Simulation summary

[r2SCAN+SOC] Ti2NbZn (I4/mmm, no. 139): mean atomic volume = 16 Å^3/atom